crystal  symmetry  case  functional  remark  result
LaY<sub>3</sub>O<sub>6</sub>  #5  native O interstitial (O<sub>i</sub>)  r²SCAN with HSE06 band edges  further charges may be stable  zero phonon line (electron capture at charge 0) 3.29 eV; relaxation energy (electron capture at charge 0) 3.52 eV
HgCdS2  Pna21  -  HSE06 with spin–orbit coupling  -  undoped Seebeck coefficient (900 K) -549 μV/K
Zn2Ga3Al7  P2/m  -  DFT (r2SCAN)  -  absorption of a small sphere in water (400 to 700 nm) 2.8 μm²/μm³; absorption of a small sphere in water (700 to 1350 nm) 0.81 μm²/μm³
NaBa3SbS6  R-3c  -  r²SCAN+rVV10  -  quadrupole coupling size (Ba) 44.5 MHz; highest NQR line (Ba) 22.3 MHz; field gradient Vzz (Sb) -0.34 ×10²¹ V/m²; field gradient's asymmetry (Sb) 0.00; quadrupole coupling size (Sb) 4.43 MHz; highest NQR line (Sb) 1.33 MHz
CdZn2Se3  Cc  -  r²SCAN+rVV10 and r²SCAN  -  strongest Raman line 57 cm-1; strongest Raman line percent of area 22; strongest Raman line efficiency 68 ×10⁻⁹ per cm per sr; total Raman efficiency 310 ×10⁻⁹ per cm per sr; mean electronic permittivity 6.47
Rb<sub>2</sub>PbU<sub>3</sub>O<sub>12</sub>  #166  -  DFT (r2SCAN)  -  nearest neighbours (U–O) 2.00 Å; nearest neighbours (Pb–O) 2.16 Å; nearest neighbours (Rb–O) 3.43 Å
Gd<sub>2</sub>Co<sub>2</sub>Br  #187  -  DFT (r2SCAN)  -  unscreened plasma energy of free electrons 2.49 eV; least unscreened plasma energy over polarisations 1.30 eV; lowest plasmon 10.05 eV; sunlight absorbed by an opaque piece 57 %; daylight through a 10 nm film 32 %; width of hyperbolic range 0.00 eV
Li<sub>2</sub>YO<sub>6</sub>I  #148  at 8 GPa  DFT (PBEsol)  -  lowest optical phonon at the zone centre (negative if imaginary) 162.3 cm⁻¹; mean electronic relative permittivity 3.732; long-wavelength refractive index (mean over directions) 1.932; birefringence (extraordinary less ordinary index) 0.029